Computed values

According to PET-MAD-S 1.6+D3(BJ) (machine-learned potential), GaTe in R3m has a conventional cell volume (hexagonal axes, 12 atoms) of 363.0 Å³ and a volume per atom of 30.25 Å³. According to PBEsol, monoclinic Ni3Al4 in C2/m, monoclinic has a volume of the unit cell of 196.9 Å³ and a number of formula units Z of 2.